Simulation summary

Ni6O7 (space group R-3), double counting: following, bands: r2scan, kelvin: 600 | r2SCAN+DMFT at 600 K, paramagnetic, with an assumed rate for phonons | dc resistivity ρ at T = 600 K (DMFT): 267 μΩ-cm